tetragonal ZrPtBi (space group I4/mmm, tetragonal); r2SCAN+rVV10; monolayer WF: 4.36 eV; vertical distance between the top and bottom atoms of a layer: 8.53 Å; layer strain upon isolation from the bulk: -2.3 %; bulk interlayer spacing: 11.62 Å; nearest atom-pair distance across the interlayer gap: 3.53 Å